Calculated properties

With HSE06 + SOC, we obtain for the interface of indium phosphide with In0.5625Al0.0625Ga0.375As, (110) orientation, at the in-plane lattice constant of InP an electron barrier from the first layer into the second of -0.257 eV, a hole barrier from the first layer into the second of -0.429 eV, a calculated first layer's gap of 1.384 eV and a calculated second layer's gap of 0.698 eV.